DFT results

[DFT (r2SCAN)] Sr₄H₇ (space group P4̄3m, no. 215) (remark: the magnetic order is undecided): magnetic moment = 0.98 μB per formula unit
[r2SCAN+U+rVV10] BiTiSiO₅ (space group P2₁/c, no. 14): total magnetic moment = 0.00 μB/formula unit